Computed values

| formula | symmetry | theory | result |
|---|---|---|---|
| trigonal PbGe₂SSe₂ | #164 | PET-MAD-S 1.6 (machine-learned potential) | bulk modulus 57 GPa |
| orthorhombic Sc₃RhInAl₂Ge₂ | #38 | r²SCAN | elastic tensor component C44 65.8 GPa; elastic tensor component C55 88.8 GPa; elastic tensor component C66 91.1 GPa |